Calculated properties

SrSb2O6 (space group P63/mcm), 121Sb Mössbauer spectrum / r²SCAN / Sb IS vs. InSb: 8.00 mm/s / Sb quadrupole interaction eQV_zz: -1.73 mm/s / zz component of the Sb electric-field-gradient tensor in its principal axis system: 3.95 ×10²¹ V/m² / Sb quadrupolar asymmetry parameter η_Q: 0.00
monoclinic Mo3Ta5 (space group P2/m, No. 10) / r²SCAN / C44: 89.3 GPa / C55: 87.7 GPa / C66: 78.2 GPa / C15: -15.2 GPa / C25: 3.2 GPa / C35: 17.4 GPa
orthorhombic zinc selenite (space group Pnma, No. 62) / r²SCAN / energy above the hull (EAH): 44 meV per atom / cohesive energy per atom: 3.65 eV atom⁻¹ / ρ_calc: 5.57 g cm⁻³ [experimental value: ZnSeO3 (β): density 4.71 g/cm³]
rhombohedral Al4ZnCdO8 (space group R3m, No. 160) / Hartree-Fock / single-crystal elastic constant C44: 69.51 GPa / highest Γ-point phonon frequency of the simulation cell: 914.5 cm^-1 / Poisson's ratio (Hill): 0.327 / polycrystalline longitudinal elastic wave velocity v_l: 8.106 km/s / transverse elastic wave velocity in the polycrystal: 4.113 km/s / elastic Debye temperature θ_D: 636.8 K
hexagonal molybdenum ditelluride (0001) deposited on hafnium disulfide (0001) / r2SCAN+rVV10 with HSE06 band edges / ΔE_v (film relative to the substrate): 1.10 eV / ΔE_c (film relative to the substrate): 0.46 eV
film of lithium(110) on calcium fluoride (111) / r2SCAN+rVV10 with HSE06 band edges / n-type Schottky barrier: 1.78 eV
Tl2LaTbSe4 (space group P2/m) / r2SCAN+rVV10 / average volume per atom: 30 A^3/atom
triclinic CuNi2P2O8 (space group P-1, No. 2) / r2SCAN+U / C24: 2.4 GPa / C25: 8.0 GPa / C26: -5.3 GPa / C34: 29.6 GPa / C35: 20.0 GPa / C36: -3.1 GPa
tetragonal Mn7MoAs4 (space group P4mm, No. 99) / r²SCAN / highest magnetic moment on any atom: 3.95 μ_B / magnetization: 0.00 T / magnitude of the spin polarization at the Fermi level: 0.00 % / energy gain of the FM state over the most stable alternative spin configuration: -87 meV per magnetic atom
tantalum yttrium titanium oxide glass (Ta0.64Y0.31Ti0.05O2.165) / r2SCAN+rVV10 (remark: a learned potential made the glass; this method failed its lab check; its conductivities tend to be low) / κ_AF(100 K): 0.376 W m-1 K-1 / κ_AF(150 K): 0.507 W m-1 K-1 / κ_AF(200 K): 0.601 W m-1 K-1 / κ_AF(250 K): 0.669 W m-1 K-1 / κ_AF(400 K): 0.784 W m-1 K-1 / κ_AF(500 K): 0.822 W m-1 K-1
monoclinic CdBiO2Cl (space group P2_1/m, No. 11) / HSE / calculated E_gap: 4.0 eV
tetragonal W5VTa4 (space group P4/mmm, No. 123) / r²SCAN / V–W nearest-neighbor distance: 2.71 Å / Ta–W nearest-neighbor distance: 2.78 Å